DFT results

[HSE] KNiBr4 in P-1: computed min. direct gap = 0.33 eV
[GGA-PBEsol] Pb5S3Se2 in R-3m: formation energy = -0.55 eV/atom
[HSE] monoclinic ZrO2 in P21/c, F on O's site next to La on Zr's site (remark: the host may rearrange around F_O–La_Zr(+2); the host may rearrange around La_Zr(+2)): E_b for Fermi level at the host's own trapped hole's level (positive if bound) = 0.10 eV
[DD-RSH-CAM] Ga4As3P in P-43m, H_i: (+1/−1) transition level above the valence band = 1.15 eV, (+1/−1) transition level below the conduction band = 0.66 eV
[r2SCAN+rVV10 shifted to the HSE06 gap] C16H13CuIN2P in P-1: long-wavelength limit of the optical refractive index n_∞ = 1.92, ion-clamped dielectric constant = 3.68, n(589 nm) = 2.01, birefringence Δn at long wavelengths = 0.167, Δn(589 nm) = 0.176, Abbe coefficient = 12
[r²SCAN] Na5V2N5 in C2/m: cell volume per atom = 12.4 Å³ per atom
[r2SCAN shifted to the HSE06 gap] Gd2S3-type Sc2O3 in Pnma: optical absorption edge at 1 μm⁻¹ (direct transitions only) = 4.68 eV, computed absorption edge offset above E_g = 0.71 eV, optical absorption edge at 10 μm⁻¹ (direct transitions only) = 5.24 eV, direct absorption coefficient at 589 nm = 0.00 per μm, theoretical maximum power conversion efficiency of a 0.5 μm thick solar cell from direct absorption = 0.0 %
[r²SCAN] Ba4Nb2O9 in P63/m, self-localized electron: energy gain upon self-trapping = 0.71 eV, level position below the CBM = 1.81 eV, lattice deformation energy = 1.10 eV
[HSE06+SOC] Sr6CdSn(BO3)6 in R-3, holes (remark: The holes are so heavy that they may hop rather than move in bands, which the calculation assumes): S (300 K, doping 1e+18 cm⁻³) = 780 uV/K, S (300 K, doping 1e+19 cm⁻³) = 582 uV/K, S (300 K, doping 1e+20 cm⁻³) = 383 uV/K, S (300 K, doping 1e+21 cm⁻³) = 185 uV/K
[LDA] FeGa2 in Fm-3m (remark: not the ground state; doubtful): density of states within about 0.4 eV of the Fermi energy = 0.924 states/eV per atom, shear modulus (VRH average) = 45.98 GPa, Hill Young's modulus E_H = 124.3 GPa, frequency of the highest optical mode at Γ in the computed cell = 278.2 cm⁻¹, Poisson's ratio ν_H in the Hill approximation = 0.352, longitudinal sound speed in the polycrystalline material = 5.175 km/s
[MACE-MPA-0 (machine-learned potential)] Pb5CdSe3Te3 in P3m1: softest optical mode frequency at q = 0 (negative if unstable) = 22.18 cm⁻¹
[r2SCAN+SOC] Ca2TiO4 in I4/mmm, electron carriers: S (600 K, doping 1e+18 cm⁻³) = -606 uV/K, S (600 K, doping 1e+19 cm⁻³) = -407 uV/K, S (600 K, doping 1e+20 cm⁻³) = -210 uV/K, S (600 K, doping 1e+21 cm⁻³) = -44 uV/K